Simulation summary

Ga4LaNa in #187 | DFT (r2SCAN) | interband ε2 (3 eV): 17 | interband ε2 (5 eV): 6.4
Nb2NiSi2 in Immm | DFT (r2SCAN) | interband ε2 (0.5 eV): 61 | interband ε2 (0.75 eV): 45 | interband ε2 (1 eV): 38 | interband ε2 (1.25 eV): 34 | interband ε2 (1.5 eV): 27 | interband ε2 (2 eV): 19
Nb4SiC2S in #187 | DFT (r2SCAN) | interband ε2 (0.5 eV): 70 | interband ε2 (0.75 eV): 40 | interband ε2 (1 eV): 39 | interband ε2 (1.25 eV): 49 | interband ε2 (1.5 eV): 38 | interband ε2 (2 eV): 19
SrBa2SiO in #123 | r²SCAN+rVV10 | interband ε2 (3 eV): 8.3 | interband ε2 (5 eV): 5.5
MgTa2Ir3 in P4/mmm | DFT (r2SCAN) | interband ε2 (3 eV): 21 | interband ε2 (5 eV): 13
AuPdCa2 in #11 | DFT (r2SCAN) | interband ε2 (0.5 eV): 20 | interband ε2 (0.75 eV): 17 | interband ε2 (1 eV): 13 | interband ε2 (1.25 eV): 15 | interband ε2 (1.5 eV): 20 | interband ε2 (2 eV): 16
CuCaBaGe3 in #69 | DFT (r2SCAN) | interband ε2 (0.5 eV): 9.5 | interband ε2 (0.75 eV): 12 | interband ε2 (1 eV): 20 | interband ε2 (1.25 eV): 14 | interband ε2 (1.5 eV): 14 | interband ε2 (2 eV): 19
Ca4Pd3Ag in Pmm2 | DFT (r2SCAN) | interband ε2 (0.5 eV): 15 | interband ε2 (0.75 eV): 28 | interband ε2 (1 eV): 31 | interband ε2 (1.25 eV): 25 | interband ε2 (1.5 eV): 22 | interband ε2 (2 eV): 12